DFT results

Compound	Symmetry	Theory	Remark	Result
triclinic C14H11ClO2	#2	r2SCAN+rVV10	-	electron DOS mass mde 12 m0; NC (300 K) 1.1e+21 per cm³; energy distance from the lowest conduction band to the next 0.09 eV; hole effective mass 22 m0; hole density-of-states effective mass 13 m0; effective density of states for holes at T = 300 K 1.1e+21 per cm³
non-crystalline Ge36As30Te34 (at.%)	-	r2SCAN	a learned potential made the glass	zero-frequency dielectric constant 21.960